Computed values

Compound & Space group & Functional & Result \\
\hline
BaZn3ScGaO7 & P63mc & r2SCAN meta-GGA & electrons per atom (filled shells, Ga 4s) 0.5; band centre from the valence band top (filled shells, Ga 4s) -5.88 eV; electrons per atom (filled shells, Ga 4p) 0.8; band centre from the valence band top (filled shells, Ga 4p) -3.94 eV; electrons per atom (filled shells, O 2p) 5.2; band centre from the valence band top (filled shells, O 2p) -2.48 eV \\
Y2GaSi & Amm2 & r2SCAN meta-GGA & electrons per atom (filled shells, Y 4d) 2.0; band centre from the Fermi level (filled shells, Y 4d) -1.82 eV; electrons per atom (filled shells, Ga 4s) 1.1; band centre from the Fermi level (filled shells, Ga 4s) -6.51 eV; electrons per atom (filled shells, Ga 4p) 2.4; band centre from the Fermi level (filled shells, Ga 4p) -2.30 eV \\
Rh2AuIn2 & P4/mbm & r2SCAN meta-GGA & electrons per atom (filled shells, Rh 4d) 8.5; band centre from the Fermi level (filled shells, Rh 4d) -2.20 eV; electrons per atom (filled shells, Au 5d) 9.7; band centre from the Fermi level (filled shells, Au 5d) -4.07 eV; electrons per atom (filled shells, In 5s) 1.1; band centre from the Fermi level (filled shells, In 5s) -6.25 eV \\
Ba4GaAl3 & Pmm2 & r2SCAN meta-GGA & electrons per atom (filled shells, Ba 5p) 6.0; band centre from the Fermi level (filled shells, Ba 5p) -14.15 eV; electrons per atom (filled shells, Ga 4s) 1.4; band centre from the Fermi level (filled shells, Ga 4s) -5.96 eV; electrons per atom (filled shells, Ga 4p) 3.0; band centre from the Fermi level (filled shells, Ga 4p) -1.49 eV \\
C7H8AuBrN2 & P-1 & r²SCAN+rVV10 & electrons per atom (filled shells, C 2p) 2.8; band centre from the valence band top (filled shells, C 2p) -4.90 eV; electrons per atom (filled shells, Br 4p) 5.6; band centre from the valence band top (filled shells, Br 4p) -1.37 eV \\
Ac4O2Se3F2 & P-3m1 & r2SCAN meta-GGA & electrons per atom (filled shells, Ac 6d) 1.3; band centre from the valence band top (filled shells, Ac 6d) -2.50 eV; electrons per atom (filled shells, Ac 5f) 0.4; band centre from the valence band top (filled shells, Ac 5f) -2.17 eV; electrons per atom (filled shells, O 2p) 4.7; band centre from the valence band top (filled shells, O 2p) -2.00 eV \\
TiNi5Sb & P4/mmm & r2SCAN meta-GGA & electrons per atom (filled shells, Sb 5p) 3.6; band centre from the Fermi level (filled shells, Sb 5p) -4.43 eV \\
Pa3Ni4Si4 & Immm & r2SCAN meta-GGA & electrons per atom (filled shells, Si 3p) 2.8; band centre from the Fermi level (filled shells, Si 3p) -3.41 eV \\
Pd5CuZn6 & Cmmm & r2SCAN meta-GGA & electrons per atom (filled shells, Pd 4d) 9.6; band centre from the Fermi level (filled shells, Pd 4d) -3.43 eV; electrons per atom (filled shells, Cu 3d) 9.8; band centre from the Fermi level (filled shells, Cu 3d) -3.27 eV; electrons per atom (filled shells, Zn 3d) 10; band centre from the Fermi level (filled shells, Zn 3d) -7.60 eV \\
Sr3Au3Al2 & Cmcm & r2SCAN meta-GGA & electrons per atom (filled shells, Au 5d) 9.7; band centre from the Fermi level (filled shells, Au 5d) -4.92 eV; electrons per atom (filled shells, Al 3p) 2.7; band centre from the Fermi level (filled shells, Al 3p) -2.53 eV \\
CrFe4 & Fmmm & r2SCAN meta-GGA & electrons per atom (filled shells, Cr 3d) 5.2; band centre from the Fermi level (filled shells, Cr 3d) -2.22 eV; electrons per atom (filled shells, Fe 3d) 6.8; band centre from the Fermi level (filled shells, Fe 3d) -2.40 eV \\
Ca3Au8In & R3m & r2SCAN meta-GGA & electrons per atom (filled shells, Au 5d) 9.7; band centre from the Fermi level (filled shells, Au 5d) -4.80 eV; electrons per atom (filled shells, In 5s) 1.6; band centre from the Fermi level (filled shells, In 5s) -5.09 eV; electrons per atom (filled shells, In 5p) 2.7; band centre from the Fermi level (filled shells, In 5p) -2.63 eV \\